DFT results

When rhombohedral CoNa₃K₃Br₈ (R3̄m, no. 166) is calculated with r2SCAN+U+rVV10, the total magnetic moment per atom is 0.00 Bohr magnetons per atom. When 1T-MnSe₂ (P3̄m1, no. 164) (biaxially strained by +2.25% in the (0001) plane) is calculated with optB86b-vdW, the total magnetic moment per atom is 0.95 Bohr magnetons per atom. In experiments on MnSe2 (P-3m1), the saturation moment per atom is 1.3 μB (monolayer, film, approximate, MBE-grown on GaSe-seeded GaAs).